Simulation summary

cubic Cl6Cs2Si (Fm-3m) | r2SCAN+rVV10 | calculated bandgap energy 3.71 eV
tetragonal Hf2N (I41/amd) | HSE12s | calculated bandgap energy 0.00 eV
Ba2CaUO6 (Fm-3m) | r2SCAN0 | calculated bandgap energy 5.20 eV
trigonal CV2 (P-3m1), -1.2% axial strain in the [11-20] direction | HISS | calculated bandgap energy 0.00 eV; vs experiment: unstrained VC0.5 (alloy, orthorhombic, Pbcn): band gap 0 eV (a metal, no gap)
monoclinic C10H18P2Pb (C2/c) | r2SCAN+rVV10 | calculated bandgap energy 2.15 eV
hexagonal CsCuSe (P63/mmc) | r2SCANh | calculated bandgap energy 1.34 eV
rhombohedral LaAlO3 (R-3c) | HSE | calculated bandgap energy 5.31 eV; vs experiment: band gap 5.6 eV (perovskite)
orthorhombic AgBaSe3Y (Cmcm), (110) surface, 8.1 Å thick film | HSE12s | calculated bandgap energy 2.70 eV
rhombohedral Cs2HgP2S6 (R-3m) | HSE | calculated bandgap energy 0.00 eV
orthorhombic S4Sc2Sr (Cmcm) | HSE | calculated bandgap energy 1.84 eV
NiIrO4 (Cmmm) | HSE | calculated bandgap energy 0.75 eV
MgPd2Cd3 (P6/mmm), on the lattice of MgPd2Zn3 | HSE | calculated bandgap energy 0.00 eV
BeCuAgGeS4 (I-4) | r²SCAN | calculated bandgap energy 0.81 eV
orthorhombic AlBMgO4 (Imma) | DD-RSH-CAM | calculated bandgap energy 8.67 eV
cubic Au5La (F-43m) | HSE | calculated bandgap energy 0.00 eV
Ga2CrNpO8 (Cmmm) | HSE | calculated bandgap energy 2.43 eV